DFT results

GGA-PBEsol gives C3 Si1 Ti1 W1 (P3m1) an E<sub>form</sub> of 0.1 eV per atom.
HSE gives B5 O10 Y1 Zn1 (P2<sub>1</sub>/c) a computed smallest direct gap of 7.34 eV and a bandgap calculated with spin–orbit coupling (SOC) of 7.27 eV.
rev-vdW-DF2 gives Nb2 Pt1 S6 (C2/m) ((001)-plane biaxial strain: -1.2%) an atomic volume of 19 Å^3/atom.
r²SCAN predicts that the (112) surface of Mn2AlSi (I4/mmm) (remark: on (112), C next to Mn, H to Al and Mn) has a r²SCAN co-adsorption energy of adjacent CH<sub>4</sub> fragments of 0.57 eV.
r²SCAN gives Pt1 Sr3 Zn1 (P2<sub>1</sub>/m) a σ<sub>abs</sub>/V for a small spherical nanoparticle in water at λ = 400–700 nm of 35 μm²/μm³ and a σ<sub>abs</sub>/V for a small spherical nanoparticle in water at λ = 700–1350 nm of 9.8 μm²/μm³.
r2SCAN+rVV10 predicts that C<sub>14</sub>H<sub>18</sub>BrNO<sub>3</sub>S (P-1) has an electron effective mass of 10.00 m0.
r2SCAN+rVV10 gives Bi3 Co2 La7 (Cmmm) a minimum La–Co interatomic distance of 2.49 angstrom and a minimum La–Bi interatomic distance of 3.49 angstrom.
HSE06+BSE gives Mg1 S1 Se1 Sr1 (R3m) an index of refraction n at a wavelength of 589 nm accounting for electron-hole attraction of 2.545.
r²SCAN gives Y10Ge3Bi3 (P-62m) a germanium electric field gradient (V<sub>zz</sub>) of 6.23 ×10²¹ V/m², a germanium electric field gradient (EFG) asymmetry parameter of 0.22, a modulus of the germanium nuclear quadrupole coupling e²Qq/h of 29.5 MHz, a highest nuclear quadrupole resonance frequency of germanium of 4.90 MHz, a bismuth electric field gradient (V<sub>zz</sub>) of 21.7 ×10²¹ V/m² and a bismuth electric field gradient (EFG) asymmetry parameter of 0.24.
HSE predicts that Ag1 Pt1 (R-3m) (remark: doubtful: it includes the strain energy of another functional's geometry) has an E<sub>form</sub> of 0.0 eV per atom.
RPA, on RPBE's structures predicts that the (1 0 0) face of Fe11 Si5 (Pm-3m) (sites: 1) has an E<sub>ads</sub>(S) from the RPA of -2.50 eV.
r2SCAN+U predicts that Hf1 Mg2 O6 Ti1 (Ibca) has an atomic volume of 11 Å^3/atom.
r²SCAN predicts that Ge2 Zn1 Zr2 (C2/m) has a σ<sub>abs</sub>/V for a small spherical nanoparticle in water at λ = 400–700 nm of 12 μm²/μm³ and a σ<sub>abs</sub>/V for a small spherical nanoparticle in water at λ = 700–1350 nm of 4.8 μm²/μm³.
SevenNet-l3i5 (machine-learned potential) gives Cr1 O4 Pb2 (I4/mmm) an atomic volume of 14 Å^3/atom.
r²SCAN gives Co2NiPdN (P4/mmm) a PDOS(E<sub>F</sub>) of cobalt 3d orbitals per eV per atom of Co of 0.90, a PDOS(E<sub>F</sub>) of nickel 3d orbitals per eV per atom of Ni of 0.91, a PDOS(E<sub>F</sub>) of palladium 4d orbitals per eV per atom of Pd of 0.44 and a PDOS(E<sub>F</sub>) of nitrogen 2p orbitals per eV per atom of N of 0.13.
DD-RSH-CAM with spin-orbit coupling predicts that Ba3 Pb1 S4 (Pm-3m) has a computed smallest vertical gap relative to the band gap E<sub>g</sub>, both from DD-RSH-CAM of 0.00 eV.